Formula & Symmetry & Functional & Result \\
\hline
γ′-trinickel aluminide & Pm-3m, No. 221 & r2SCAN & volume 11.0 Å³/atom \\
lithium ditellurite & P2$_1$, No. 4 & r2SCAN & density 4.78 g/cm³; energy above competing phases 67 meV/atom; cohesive energy 3.91 eV/atom \\